| compound | symmetry | method | unit cell volume [Å³] | number of atoms in the cell |
|---|---|---|---|---|
| Na7Dy3Cl16 | P-1 | r²SCAN+rVV10 | 673.7 | 26 |